Calculations on CsK$_{2}$Cu$_{2}$Cl$_{7}$ [Cmce] with r²SCAN+rVV10 yield a cell volume V of 1225 Å³, a number of atoms in the cell of 48 and a volume per atom of 25.53 Å³. Calculations on CdNb$_{2}$O$_{6}$ [C2/m] with r2SCAN yield a cell volume (18 atoms) of 241.3 Å³ and a volume per atom of 13.40 Å³. Calculations on C40 VSi$_{2}$ with r2SCAN yield a cell volume of 112.4 Å³, a number of formula units Z of 3 and a volume per atom of 12.49 Å³. Calculations on CsLi$_{2}$TaS$_{4}$ [I$\bar{4}$2m] with r2SCAN yield a cell volume V of 423.2 Å³, a number of formula units Z of 2 and a volume per atom of 26.45 Å³. With MACE-MPA-0 (machine-learned potential), we obtain for TmSb [Fm-3m] a cell volume (8 atoms) of 231.6 Å³ and a volume per atom of 28.94 Å³. Calculations on HfZrSi$_{2}$O$_{8}$ [I$\bar{4}$m2] with PET-OMAD-S (machine-learned potential) yield a volume of the conventional unit cell of 259.4 Å³ and a number of formula units Z of 2. With LDA, we obtain for MgO [Pm$\bar{3}$n] a volume of the conventional unit cell of 168.9 Å³ and a number of atoms in the cell of 12. With GFN1-xTB (tight binding), we obtain for Al$_{4}$NPAs$_{2}$ [R3m] a unit cell volume (hexagonal axes, 24 atoms) of 462.7 Å³ and a volume per atom of 19.28 Å³. Calculations on InGaBi2 [P4/mmm] with PET-OMat-S (machine-learned potential) (remark: doubtful: it relaxed to a cell whose proportions differ from the given one's by over 8%) yield a unit-cell volume of 113.4 Å³ and a number of atoms in the cell of 4. Calculations on Ge$_{3}$N$_{2}$ [R$\bar{3}$m] with r2SCAN yield a volume of the conventional unit cell (hexagonal axes, 15 atoms) of 196.5 Å³. With r2SCAN, we obtain for Pd$_{2}$Cu$_{2}$Au$_{5}$ [P$\bar{1}$] a unit cell volume of 141.4 Å³ and a number of formula units Z of 1. With PBEsol, we obtain for Na2Ag8Te3Se3 [Pmm2] a volume of the conventional unit cell of 373.5 Å³ and a number of formula units Z of 1.